DFT results

* Pd2Pt8As3Se5 in P1: r²SCAN volume of the unit cell (18 atoms) 335.0 Å³
* PbTaO4 in C2/c: r²SCAN+rVV10 cell volume V 637.4 Å³, number of formula units Z 8
* Zn2Hg2S3Te in Pmmm: GGA-PBEsol unit cell volume 162.0 Å³, number of formula units Z 1
* Li2AcAlTe2SeS in Cm: r²SCAN cell volume V (Z = 2) 414.4 Å³, volume per atom 25.90 Å³